First-principles data

palladium chromium oxide PdCrO4 (space group I41md) | r2SCAN meta-GGA | fractional change in magnetic moment per fractional change in volume: 0.77 | bulk modulus under hydrostatic loading: 243 GPa
vanadium nickel phosphide VNiP (space group P-62m) | r2SCAN meta-GGA | fractional change in magnetic moment per fractional change in volume: 3.57 | bulk modulus under hydrostatic loading: 179 GPa
zirconium vanadium manganese germanide Zr2VMnGe2 (space group P-4m2) | r2SCAN meta-GGA | fractional change in magnetic moment per fractional change in volume: 1.39 | bulk modulus under hydrostatic loading: 125 GPa
Ba6SrCa2 (space group Fmmm) | r2SCAN meta-GGA | fractional change in magnetic moment per fractional change in volume: 0.04 | bulk modulus under hydrostatic loading: 10.0 GPa